PET-OMat-S (machine-learned potential) run on ordered Nb3Al0.5Ga0.5C (#38), (010)-plane biaxial strain: +3%, cell clamped out of plane finished: E_strained − E_unstrained = 29.78 meV/atom, average in-plane stress (tensile positive) = 9.778 GPa
r2SCAN with HSE06 band edges run on LaY7O12 (C2/c), Mg on Y's site, site 4b at 0 0.5 0 finished: E(0/-) - E_VBM = 1.16 eV, E_CBM - E(0/-) = 4.41 eV